Computed values

| Formula | Symmetry | Theory | Unit cell volume (Z = 4) [Å³] |
|---|---|---|---|
| orthorhombic Zr2K2O5 | Pnna | r2SCAN+U | 551.5 |